formula & space group & method & net magnetic moment [μB per atom] \\
\hline
BaTe2 & I4/mcm & rev-vdW-DF2 & 0.00 \\